the Y-Mg-Rh compound Y5MgRh6 (space group #71) was studied in r²SCAN, where its nearest neighbours (Y–Rh) equals 2.82 Å and its nearest neighbours (Mg–Rh) equals 2.90 Å.

Within r²SCAN, the Sc-Cu-Al compound Sc6CuAl5 (space group #65) is found to have a nearest neighbours (Sc–Cu) of 2.85 Å and a nearest neighbours (Sc–Al) of 2.88 Å.

Within r²SCAN, Ti8CuAg3 (space group P4/mmm) is found to have a nearest neighbours (Ti–Cu) of 2.69 Å, a nearest neighbours (Ti–Ti) of 2.79 Å and a nearest neighbours (Ti–Ag) of 2.91 Å.

Within r2SCAN+U, cerium plutonium bromide (CePu2Br8) (space group #8) is found to have a nearest neighbours (Ce–Br) of 2.96 Å and a nearest neighbours (Pu–Br) of 2.99 Å.

Within r2SCAN+rVV10, Fr2NpO2Br4 (space group P21/c) is found to have a nearest neighbours (Np–O) of 1.76 Å, a nearest neighbours (Np–Br) of 2.80 Å and a nearest neighbours (Fr–O) of 3.29 Å.

the Cr-Ni compound CrNi (space group #123) was studied in r²SCAN, where its nearest neighbours (Cr–Cr) equals 2.52 Å and its nearest neighbours (Ni–Ni) equals 2.52 Å.

Within r²SCAN, Bi2Si3O9 (space group #176) is found to have a nearest neighbours (Si–O) of 1.61 Å and a nearest neighbours (Bi–O) of 2.15 Å.

the Cr-Ru compound Cr2Ru (space group #227) was studied in r²SCAN, where its nearest neighbours (Cr–Cr) equals 2.34 Å and its nearest neighbours (Cr–Ru) equals 2.74 Å.

Within r2SCAN+rVV10, Na3BaSr2BiAs2 (space group #38) is found to have a nearest neighbours (Na–As) of 3.00 Å, a nearest neighbours (Na–Bi) of 3.08 Å, a nearest neighbours (Sr–As) of 3.34 Å and a nearest neighbours (Ba–As) of 3.42 Å.

Within r2SCAN+U, Ca2FeMoO6 (space group C2/m) is found to have a nearest neighbours (Fe–O) of 2.06 Å.

Within r²SCAN, cesium palladium rhodium fluoride (CsPdRhF6) (space group #74) is found to have a nearest neighbours (Rh–F) of 1.97 Å, a nearest neighbours (Pd–F) of 2.14 Å and a nearest neighbours (Cs–F) of 3.08 Å.

Within r2SCAN+rVV10, C10H7F2MnO2 (space group P-1) is found to have a nearest neighbours (H–C) of 1.08 Å, a nearest neighbours (C–O) of 1.16 Å, a nearest neighbours (C–C) of 1.30 Å, a nearest neighbours (C–F) of 1.34 Å and a nearest neighbours (Mn–C) of 1.76 Å.

La4ZnAl3 (space group P4/mmm) was studied in r²SCAN, where its nearest neighbours (La–Zn) equals 3.26 Å and its nearest neighbours (La–Al) equals 3.28 Å.

zirconium titanium aluminum antimonide (Zr6Ti4Al3Sb3) (space group #189) was studied in r²SCAN, where its nearest neighbours (Ti–Ti) equals 2.62 Å, its nearest neighbours (Ti–Al) equals 2.83 Å, its nearest neighbours (Zr–Al) equals 2.83 Å, its nearest neighbours (Ti–Sb) equals 2.87 Å and its nearest neighbours (Zr–Sb) equals 2.89 Å.

the Ca-Pd-Zn compound Ca3Pd5Zn2 (space group #127) was studied in r²SCAN, where its nearest neighbours (Pd–Zn) equals 2.53 Å, its nearest neighbours (Ca–Zn) equals 2.90 Å and its nearest neighbours (Ca–Pd) equals 2.97 Å.

CdIn2I2Cl2 (space group #12) was studied in r2SCAN+rVV10, where its nearest neighbours (Cd–Cl) equals 2.62 Å, its nearest neighbours (In–Cl) equals 2.94 Å and its nearest neighbours (Cd–I) equals 3.00 Å.

Within r2SCAN+rVV10, the Sr-In-Bi compound Sr5In2Bi6 (space group #55) is found to have a nearest neighbours (In–Bi) of 2.94 Å, a nearest neighbours (Bi–Bi) of 3.04 Å and a nearest neighbours (Sr–Bi) of 3.35 Å.

Ra3SiO5 (space group I4/mcm) was studied in r²SCAN, where its nearest neighbours (Si–O) equals 1.64 Å and its nearest neighbours (Ra–O) equals 2.76 Å.

Within r²SCAN, AgSCN (silver sulfocyanide) (space group #15) is found to have a nearest neighbours (C–N) of 1.17 Å, a nearest neighbours (C–S) of 1.64 Å and a nearest neighbours (Ag–N) of 2.14 Å.

Within r²SCAN, silver cadmium fluoride (Ag2CdF4) (space group #65) is found to have a nearest neighbours (Cd–F) of 2.22 Å and a nearest neighbours (Ag–F) of 2.47 Å.

barium yttrium bismuth oxide (Ba2YBiO6) (space group #148) was studied in r²SCAN, where its nearest neighbours (Bi–O) equals 2.10 Å, its nearest neighbours (Y–O) equals 2.23 Å and its nearest neighbours (Ba–O) equals 2.78 Å.

Within r2SCAN+rVV10, rubidium plutonium bromide (Rb2Pu2Br7) (space group #65) is found to have a nearest neighbours (Pu–Br) of 3.00 Å and a nearest neighbours (Rb–Br) of 3.32 Å.

Sr2Al2Ge2P (space group #12) was studied in r²SCAN, where its nearest neighbours (Al–P) equals 2.36 Å, its nearest neighbours (Al–Ge) equals 2.57 Å and its nearest neighbours (Sr–P) equals 2.99 Å.

Ba6Sb2PSe (space group #14) was studied in r2SCAN+rVV10, where its nearest neighbours (Ba–P) equals 3.10 Å, its nearest neighbours (Ba–Se) equals 3.20 Å and its nearest neighbours (Ba–Sb) equals 3.50 Å.

TlAcOBr2 (space group #129) was studied in r2SCAN+rVV10, where its nearest neighbours (Ac–O) equals 2.48 Å, its nearest neighbours (Tl–Br) equals 3.14 Å and its nearest neighbours (Ac–Br) equals 3.41 Å.

Within r²SCAN, BaBiO(BO3) (space group #62) is found to have a nearest neighbours (B–O) of 1.37 Å, a nearest neighbours (Bi–O) of 2.00 Å and a nearest neighbours (Ba–O) of 2.70 Å.

Within r²SCAN, lanthanum tin bromide (La5Sn3Br) (space group #193) is found to have a nearest neighbours (La–Br) of 3.16 Å and a nearest neighbours (La–Sn) of 3.33 Å.

Within r²SCAN, magnesium platinum germanide (MgPt4Ge2) (space group #136) is found to have a nearest neighbours (Pt–Ge) of 2.44 Å and a nearest neighbours (Mg–Ge) of 2.90 Å.

Pd2Zn3Si (space group Fd-3m) was studied in r²SCAN, where its nearest neighbours (Pd–Si) equals 2.48 Å and its nearest neighbours (Pd–Zn) equals 2.53 Å.

C4H10HgS2 (space group #15) was studied in r2SCAN+rVV10, where its nearest neighbours (C–H) equals 1.09 Å, its nearest neighbours (C–S) equals 1.83 Å and its nearest neighbours (Hg–S) equals 2.37 Å.

rhodium telluride (Rh5Te8) (space group #164) was studied in r²SCAN, where its nearest neighbours (Rh–Te) equals 2.65 Å.

Sn4BiSbTe2 (space group #10) was studied in r2SCAN+rVV10, where its nearest neighbours (Sn–Sb) equals 3.06 Å, its nearest neighbours (Sn–Bi) equals 3.09 Å and its nearest neighbours (Sn–Te) equals 3.13 Å.